Simulation summary

SnSiF6 (space group C2/c) by r2SCAN meta-GGA → per-axis rms displacement of Sn atoms from equilibrium at 0 K 0.044 Å, per-axis rms displacement of Si atoms from equilibrium at 0 K 0.045 Å, per-axis rms displacement of F atoms from equilibrium at 0 K 0.066 Å
BaCaMgSbAs (space group Cmc2_1) by r²SCAN+rVV10 → per-axis rms displacement of Ba atoms from equilibrium at 0 K 0.042 Å, per-axis rms displacement of Ca atoms from equilibrium at 0 K 0.054 Å, per-axis rms displacement of Mg atoms from equilibrium at 0 K 0.060 Å, per-axis rms displacement of Sb atoms from equilibrium at 0 K 0.040 Å, per-axis rms displacement of As atoms from equilibrium at 0 K 0.044 Å
La2Fe2S5 (space group Cmc21) by r2SCAN meta-GGA → per-axis rms displacement of La atoms from equilibrium at 0 K 0.036 Å, per-axis rms displacement of Fe atoms from equilibrium at 0 K 0.051 Å, per-axis rms displacement of S atoms from equilibrium at 0 K 0.053 Å
inverse perovskite Sc3AlC by r2SCAN meta-GGA → per-axis rms displacement of Sc atoms from equilibrium at 0 K 0.045 Å, per-axis rms displacement of Al atoms from equilibrium at 0 K 0.055 Å, per-axis rms displacement of C atoms from equilibrium at 0 K 0.055 Å
RhIn3 (space group P4_2/mnm) by r2SCAN meta-GGA → per-axis rms displacement of Rh atoms from equilibrium at 0 K 0.035 Å, per-axis rms displacement of In atoms from equilibrium at 0 K 0.045 Å
HfSnO4 (space group Cmmm) by r2SCAN meta-GGA → per-axis rms displacement of Hf atoms from equilibrium at 0 K 0.028 Å, per-axis rms displacement of Sn atoms from equilibrium at 0 K 0.029 Å, per-axis rms displacement of O atoms from equilibrium at 0 K 0.053 Å
Sr3Cu2Fe2O5S2 (space group I4/mmm) by r2SCAN meta-GGA → per-axis rms displacement of Sr atoms from equilibrium at 0 K 0.042 Å, per-axis rms displacement of Cu atoms from equilibrium at 0 K 0.057 Å, per-axis rms displacement of Fe atoms from equilibrium at 0 K 0.038 Å, per-axis rms displacement of O atoms from equilibrium at 0 K 0.061 Å, per-axis rms displacement of S atoms from equilibrium at 0 K 0.052 Å
BaNd2In2O7 (space group P4_2/mnm) by r2SCAN meta-GGA → per-axis rms displacement of Ba atoms from equilibrium at 0 K 0.039 Å, per-axis rms displacement of Nd atoms from equilibrium at 0 K 0.032 Å, per-axis rms displacement of In atoms from equilibrium at 0 K 0.031 Å, per-axis rms displacement of O atoms from equilibrium at 0 K 0.061 Å
Lu15ScO24 (space group C2) by r2SCAN meta-GGA → per-axis rms displacement of Lu atoms from equilibrium at 0 K 0.028 Å, per-axis rms displacement of Sc atoms from equilibrium at 0 K 0.039 Å, per-axis rms displacement of O atoms from equilibrium at 0 K 0.053 Å
ScIn2AlO6 (space group R3) by r2SCAN meta-GGA → per-axis rms displacement of Sc atoms from equilibrium at 0 K 0.039 Å, per-axis rms displacement of In atoms from equilibrium at 0 K 0.032 Å, per-axis rms displacement of Al atoms from equilibrium at 0 K 0.043 Å, per-axis rms displacement of O atoms from equilibrium at 0 K 0.052 Å
CuSc2B4O10 (space group P21/c) by r2SCAN meta-GGA → per-axis rms displacement of Cu atoms from equilibrium at 0 K 0.039 Å, per-axis rms displacement of Sc atoms from equilibrium at 0 K 0.041 Å, per-axis rms displacement of B atoms from equilibrium at 0 K 0.048 Å, per-axis rms displacement of O atoms from equilibrium at 0 K 0.049 Å
Y2GaSbO7 (space group Imma) by r2SCAN meta-GGA → per-axis rms displacement of Y atoms from equilibrium at 0 K 0.038 Å, per-axis rms displacement of Ga atoms from equilibrium at 0 K 0.035 Å, per-axis rms displacement of Sb atoms from equilibrium at 0 K 0.027 Å, per-axis rms displacement of O atoms from equilibrium at 0 K 0.053 Å
SrBr2 (strontium bromide) (space group Pnma) by r²SCAN+rVV10 → per-axis rms displacement of Sr atoms from equilibrium at 0 K 0.048 Å, per-axis rms displacement of Br atoms from equilibrium at 0 K 0.051 Å
Ca3BiAs (space group Pmmn) by r²SCAN+rVV10 → per-axis rms displacement of Ca atoms from equilibrium at 0 K 0.058 Å, per-axis rms displacement of Bi atoms from equilibrium at 0 K 0.038 Å, per-axis rms displacement of As atoms from equilibrium at 0 K 0.044 Å
rhombohedral bismuth triiodide by r²SCAN+rVV10 → per-axis rms displacement of Bi atoms from equilibrium at 0 K 0.041 Å, per-axis rms displacement of I atoms from equilibrium at 0 K 0.050 Å
MgCo2(PO4)2 (space group P2_1/c) by r²SCAN+U → per-axis rms displacement of Mg atoms from equilibrium at 0 K 0.053 Å, per-axis rms displacement of Co atoms from equilibrium at 0 K 0.042 Å, per-axis rms displacement of P atoms from equilibrium at 0 K 0.040 Å, per-axis rms displacement of O atoms from equilibrium at 0 K 0.058 Å
LuCu2Si2 (space group I4/mmm) by r2SCAN meta-GGA → per-axis rms displacement of Lu atoms from equilibrium at 0 K 0.032 Å, per-axis rms displacement of Cu atoms from equilibrium at 0 K 0.043 Å, per-axis rms displacement of Si atoms from equilibrium at 0 K 0.046 Å
CaTi5O11 (space group Pnma) by r2SCAN meta-GGA → per-axis rms displacement of Ca atoms from equilibrium at 0 K 0.052 Å, per-axis rms displacement of Ti atoms from equilibrium at 0 K 0.039 Å, per-axis rms displacement of O atoms from equilibrium at 0 K 0.058 Å
RhSbO4 (space group P2_1/c) by r2SCAN meta-GGA → per-axis rms displacement of Rh atoms from equilibrium at 0 K 0.028 Å, per-axis rms displacement of Sb atoms from equilibrium at 0 K 0.027 Å, per-axis rms displacement of O atoms from equilibrium at 0 K 0.054 Å
CsSnF3 (cesium tin fluoride) (space group Pnma) by r2SCAN meta-GGA → per-axis rms displacement of Cs atoms from equilibrium at 0 K 0.050 Å, per-axis rms displacement of Sn atoms from equilibrium at 0 K 0.045 Å, per-axis rms displacement of F atoms from equilibrium at 0 K 0.080 Å
ZnFe2F6 (space group P42/mnm) by r²SCAN+U → per-axis rms displacement of Zn atoms from equilibrium at 0 K 0.042 Å, per-axis rms displacement of Fe atoms from equilibrium at 0 K 0.043 Å, per-axis rms displacement of F atoms from equilibrium at 0 K 0.064 Å
LaAu (space group Pnma) by r2SCAN meta-GGA → per-axis rms displacement of La atoms from equilibrium at 0 K 0.039 Å, per-axis rms displacement of Au atoms from equilibrium at 0 K 0.038 Å
KErW2O8 (space group C2/c) by r2SCAN meta-GGA → per-axis rms displacement of K atoms from equilibrium at 0 K 0.060 Å, per-axis rms displacement of Er atoms from equilibrium at 0 K 0.031 Å, per-axis rms displacement of W atoms from equilibrium at 0 K 0.027 Å, per-axis rms displacement of O atoms from equilibrium at 0 K 0.056 Å
CaMg3Si4O12 (space group C2) by r2SCAN meta-GGA → per-axis rms displacement of Ca atoms from equilibrium at 0 K 0.047 Å, per-axis rms displacement of Mg atoms from equilibrium at 0 K 0.051 Å, per-axis rms displacement of Si atoms from equilibrium at 0 K 0.040 Å, per-axis rms displacement of O atoms from equilibrium at 0 K 0.054 Å
LiMnF4 (space group P2_1/c) by r²SCAN+U → per-axis rms displacement of Li atoms from equilibrium at 0 K 0.094 Å, per-axis rms displacement of Mn atoms from equilibrium at 0 K 0.041 Å, per-axis rms displacement of F atoms from equilibrium at 0 K 0.064 Å
MgCrF6 (space group R-3) by r²SCAN+U → per-axis rms displacement of Mg atoms from equilibrium at 0 K 0.052 Å, per-axis rms displacement of Cr atoms from equilibrium at 0 K 0.038 Å, per-axis rms displacement of F atoms from equilibrium at 0 K 0.063 Å
CrVMo2O6 (space group R3) by r²SCAN+U → per-axis rms displacement of Cr atoms from equilibrium at 0 K 0.036 Å, per-axis rms displacement of V atoms from equilibrium at 0 K 0.038 Å, per-axis rms displacement of Mo atoms from equilibrium at 0 K 0.031 Å, per-axis rms displacement of O atoms from equilibrium at 0 K 0.052 Å
AgTiTeO6 (space group C2/c) by r2SCAN meta-GGA → per-axis rms displacement of Ag atoms from equilibrium at 0 K 0.038 Å, per-axis rms displacement of Ti atoms from equilibrium at 0 K 0.042 Å, per-axis rms displacement of Te atoms from equilibrium at 0 K 0.031 Å, per-axis rms displacement of O atoms from equilibrium at 0 K 0.056 Å
CrN (chromium nitride) (space group Cmcm) by r2SCAN meta-GGA → per-axis rms displacement of Cr atoms from equilibrium at 0 K 0.035 Å, per-axis rms displacement of N atoms from equilibrium at 0 K 0.048 Å
CrTiSbO6 (space group P42nm) by r²SCAN+U → per-axis rms displacement of Cr atoms from equilibrium at 0 K 0.035 Å, per-axis rms displacement of Ti atoms from equilibrium at 0 K 0.038 Å, per-axis rms displacement of Sb atoms from equilibrium at 0 K 0.028 Å, per-axis rms displacement of O atoms from equilibrium at 0 K 0.052 Å
In2HfO5 (space group Pnma) by r2SCAN meta-GGA → per-axis rms displacement of In atoms from equilibrium at 0 K 0.035 Å, per-axis rms displacement of Hf atoms from equilibrium at 0 K 0.028 Å, per-axis rms displacement of O atoms from equilibrium at 0 K 0.058 Å
BiIrSe (space group P213) by r2SCAN meta-GGA → per-axis rms displacement of Bi atoms from equilibrium at 0 K 0.028 Å, per-axis rms displacement of Ir atoms from equilibrium at 0 K 0.027 Å, per-axis rms displacement of Se atoms from equilibrium at 0 K 0.035 Å